DFT results

| compound | space group | case | theory | remark | result |
|---|---|---|---|---|---|
| VRaSe3 | Cmc21 | - | r2SCAN+rVV10 shifted to the HSE06 gap | - | computed energy difference ΔE (absorption onset minus band gap) 0.21 eV; photon energy hν at the 10 per micron onset of direct absorption 0.75 eV; direct-transition absorption coefficient α(589 nm) 27 per μm; ideal PCE at 0.5 μm absorber thickness (direct transitions only) 6.4 % |
| CoP4O11 | P21/c | - | r2SCAN+U and HSE06 | - | electronic part of the relative permittivity (εel) 2.43; ionic part of the relative permittivity 2.49; optical index n 1.56; Δn 0.027; below-bandgap Fresnel reflectance 0.048; electronic polarizability 16.2 Å³ per formula unit |
| UNa2F8 | I4/mmm | - | r²SCAN | - | strongest infrared line wavenumber 452 cm⁻¹; highest infrared intensity among the vibrational modes 955 km/mol; total infrared absorption intensity 2273 km/mol; frequency of the highest polar LO mode 551 cm⁻¹ |
| MnRbH3 | P63/mmc | - | r2SCAN shifted to the HSE06 gap | - | computed energy difference ΔE (absorption onset minus band gap) 0.30 eV; photon energy hν at the 10 per micron onset of direct absorption 2.99 eV; direct-transition absorption coefficient α(589 nm) 0.00 per μm; ideal PCE at 0.5 μm absorber thickness (direct transitions only) 9.2 % |
| InVO4 | Cmcm | Mo on V's site | HSE06 | further charges may be stable | charge-state transition level (+/0) referenced to the VBM 3.97 eV; charge-state transition level (+/0) under the CBM 0.74 eV |
| AlZnIrCa | C2/m | - | r²SCAN | - | plasma energy ħω_p 3.99 eV; RMS Fermi velocity 4.95 ×10⁵ m/s; λ × ρ0 17.2 ×10⁻¹⁶ Ω m²; plasma frequency along the direction where it is lowest 2.05 eV; Drude plasma energy (maximum over directions) 4.97 eV; ρλ along the most favorable axis 10.6 ×10⁻¹⁶ Ω m² |
| SnSrBa | F-43m | - | GGA-PBEsol | - | lowest optical-branch frequency at the BZ center (negative for an imaginary mode) 93.19 cm⁻¹ |
| Bi2BaO6 | P-31m | substitutional Sn on the Bi site (Sn_Bi) | r2SCAN with HSE06 band edges | - | no. of unpaired electrons for defect charge +2 1; no. of unpaired electrons for defect charge 0 1; no. of unpaired electrons for defect charge -1 0.00 |
| NASICON Zr2Na4Si3O12 | - | - | r²SCAN | - | effective mass of conduction electrons within the a–b plane 0.57 m_0; me* along c 0.64 m_0 |
| TiGe2 | P6222 | (11-20) slab | r²SCAN | - | γ_surf 1.43 J/m^2 |
| Fe5As | Cmmm | - | r²SCAN | - | electric field gradient Vzz at As 1.80 ×10²¹ V/m²; As-site field-gradient asymmetry parameter 0.49; magnitude of CQ(As) 13.5 MHz; highest nuclear quadrupole resonance frequency of arsenic 7.03 MHz |
| CrMgLu2O6 | P-1 | - | r2SCAN+U | - | ΔE_hull 89 meV atom⁻¹; density ρ 8.02 g cm⁻³ |